| Compound | Space group | Theory | Result |
|---|---|---|---|
| Co2Rh4Ni5 | P-1 | MACE-MPA-0 (machine-learned potential) | unit cell volume (Z = 1) 136.1 Å³; volume per atom 12.37 Å³ |
| KCr2TiF11 | C2/m | PBE+U | unit cell volume (Z = 2) 443.7 Å³ |
| TlPuSn2Br8 | P2/m | r2SCAN+rVV10 | unit cell volume (12 atoms) 430.7 Å³; volume per atom 35.89 Å³ |
| cristobalite-type GeO2 | P4_12_12 | LDA | unit cell volume (12 atoms) 164.5 Å³ |
| Ti14Nb5O4N17 | P3m1 | r²SCAN | unit cell volume 406.0 Å³; number of formula units Z 1 |
| Rb2SnO2 | P-1 | r²SCAN | unit cell volume 492.4 Å³; number of formula units Z 4 |
| Ga4AlP2Sb3 | R3m | LDA | unit cell volume (hexagonal axes, 30 atoms) 738.6 Å³; volume per atom 24.62 Å³ |
| KLiRbIrH6 | F-43m | PET-OMat-S+D3(BJ) (machine-learned potential) | unit cell volume (Z = 4) 551.5 Å³ |